Q: What does MACE-MPA-0 (machine-learned potential) give for HCdOF (P6$_3$mc)?
A: The volume of the unit cell is 106.6 Å³ and the number of atoms in the cell is 8.

Q: What does r2SCAN give for Sc2Rh4Ir2B (I4/mmm)?
A: The volume of the unit cell (Z = 2) is 254.2 Å³ and the volume per atom is 14.12 Å³.